Calculated properties

compound; symmetry; functional; result
Fe4MoSc; F-43m, cubic; r2SCAN; "absorption of a small sphere in water (400 to 700 nm) 12 μm²/μm³; absorption of a small sphere in water (700 to 1350 nm) 2.9 μm²/μm³"
AlGa3AsN3; Pm, monoclinic; PBEsol; lowest optical phonon at the zone centre (negative if imaginary) 71.41 cm⁻¹